| formula | space group | method | absolute ratio of negative- to positive-Grüneisen mode contributions to thermal expansion at 300 K, calculated with r²SCAN [%] |
|---|---|---|---|
| K2Al2O7H6 | #41 | r2SCAN | 0.00 |